Task: estimate the WC result for Nb$_5$MoCo$_4$ (#123).
Answer: density of states within about 0.2 eV of the Fermi level 1.130 states/eV per atom

Task: estimate the HSE12+SOC result for TiTaNi (Fmmm).
Answer: density of states within about 0.2 eV of the Fermi level 0.616 states/eV per atom

Q: What does PBEsol give for the (110) surface of RuB2 (Pmmn) (9.7 Å film)?
A: The density of states within about 0.2 eV of the Fermi level is 0.346 states/eV per atom.

Q: What does PBEsol give for Ti$_3$Ag$_3$Ni$_2$ (#166)?
A: The density of states within about 0.2 eV of the Fermi level is 1.148 states/eV per atom.